* intermetallic Sc6Co5Pt (space group Cmmm, No. 65): r2SCAN ρ × λ (worst axis) 16.9 ×10⁻¹⁶ Ω m², degree of spin polarization of the current 61 %
* Ba3PI2 (space group C2/m): r2SCAN+rVV10 ρ × λ (worst axis) 42.7 ×10⁻¹⁶ Ω m²
* Sc2MgSn2 (space group P4/mbm): r2SCAN ρ × λ (worst axis) 33.8 ×10⁻¹⁶ Ω m²
* Sr2Ag3Zn5 (space group Ibam): r2SCAN ρ × λ (worst axis) 20.1 ×10⁻¹⁶ Ω m²
* intermetallic YRhZn3 (space group P2_1/m, No. 11): r2SCAN ρ × λ (worst axis) 22.9 ×10⁻¹⁶ Ω m²
* intermetallic Ti2Cu2Zn (space group Cmmm, No. 65): r2SCAN ρ × λ (worst axis) 24.5 ×10⁻¹⁶ Ω m²
* LaCo2Al10 (space group Cmcm): r2SCAN ρ × λ (worst axis) 34.5 ×10⁻¹⁶ Ω m²
* Y4AsTe2S (space group P2/m): r2SCAN+rVV10 ρ × λ (worst axis) 46.2 ×10⁻¹⁶ Ω m²
* DyPd2Si2 (dysprosium palladium silicide) (space group I4/mmm, No. 139): r2SCAN ρ × λ (worst axis) 14.6 ×10⁻¹⁶ Ω m²
* intermetallic La2Ru2Zn3 (space group C2/m, No. 12): r2SCAN ρ × λ (worst axis) 36.7 ×10⁻¹⁶ Ω m²
* intermetallic La2Pt2Cu (space group Immm, No. 71): r2SCAN ρ × λ (worst axis) 20.0 ×10⁻¹⁶ Ω m²
* SrEuAg2S2F2 (space group P4mm): r2SCAN ρ × λ (worst axis) 366 ×10⁻¹⁶ Ω m², degree of spin polarization of the current 9 %
* PdPt5B3 (space group C2/m): r2SCAN ρ × λ (worst axis) 27.2 ×10⁻¹⁶ Ω m²
* Ca3InH2 (calcium indium hydride) (space group Cmcm, No. 63): r2SCAN ρ × λ (worst axis) 78.5 ×10⁻¹⁶ Ω m², degree of spin polarization of the current -82 %
* intermetallic Ca2Pd5In (space group I4/mmm, No. 139): r2SCAN ρ × λ (worst axis) 24.8 ×10⁻¹⁶ Ω m²
* intermetallic AgAuSn3 (space group C2/c, No. 15): r2SCAN ρ × λ (worst axis) 25.2 ×10⁻¹⁶ Ω m²
* intermetallic TiTa5Nb2 (space group I4/mmm, No. 139): r2SCAN ρ × λ (worst axis) 5.27 ×10⁻¹⁶ Ω m²
* Nb2VS4 (niobium vanadium sulfide) (space group C2/m, No. 12): r2SCAN ρ × λ (worst axis) 147 ×10⁻¹⁶ Ω m²
* CaLaBi (space group I4/mmm): r2SCAN+rVV10 ρ × λ (worst axis) 226 ×10⁻¹⁶ Ω m²
* intermetallic SrPdSn (space group Pnma, No. 62): r2SCAN ρ × λ (worst axis) 32.1 ×10⁻¹⁶ Ω m²
* intermetallic MoZn2Al (space group P4/mmm, No. 123): r2SCAN ρ × λ (worst axis) 13.1 ×10⁻¹⁶ Ω m², degree of spin polarization of the current -1 %
* intermetallic BaPd2In2 (space group I4/mmm, No. 139): r2SCAN ρ × λ (worst axis) 76.8 ×10⁻¹⁶ Ω m²
* intermetallic RhIr6Pt (space group P4/mmm, No. 123): r2SCAN ρ × λ (worst axis) 5.04 ×10⁻¹⁶ Ω m²
* intermetallic Nb6VZn (space group I4/mmm, No. 139): r2SCAN ρ × λ (worst axis) 20.2 ×10⁻¹⁶ Ω m²
* intermetallic Mg3Au2In (space group P4/mmm, No. 123): r2SCAN ρ × λ (worst axis) 10.2 ×10⁻¹⁶ Ω m²
* Ca5Bi3O12 (calcium bismuth oxide) (space group P-62m, No. 189): r2SCAN ρ × λ (worst axis) 83.2 ×10⁻¹⁶ Ω m²
* ordered BaPd2Sn1.5Ge0.5 (space group P-4m2, No. 115): r2SCAN ρ × λ (worst axis) 42.2 ×10⁻¹⁶ Ω m²
* intermetallic Y3Pd5Cu2 (space group P4/mbm, No. 127): r2SCAN ρ × λ (worst axis) 29.5 ×10⁻¹⁶ Ω m²
* intermetallic Ta3NbAu (space group P-1, No. 2): r2SCAN ρ × λ (worst axis) 16.8 ×10⁻¹⁶ Ω m²
* intermetallic TiCu3Zn9 (space group C2/m, No. 12): r2SCAN ρ × λ (worst axis) 21.0 ×10⁻¹⁶ Ω m²
* intermetallic Ca3AgZn (space group P2_1/m, No. 11): r2SCAN ρ × λ (worst axis) 27.3 ×10⁻¹⁶ Ω m²
* La2ScRh3Ge4 (space group P-4m2): r2SCAN ρ × λ (worst axis) 43.3 ×10⁻¹⁶ Ω m²